First-principles data

tetragonal Mn4 N3 (P4/mmm) by r²SCAN with spin-orbit coupling, self-consistent => magnetic anisotropy energy density K calculated self-consistently with r²SCAN -1.30 MJ/m³, self-consistent r2SCAN magnetic anisotropy energy per magnetic atom -0.144 meV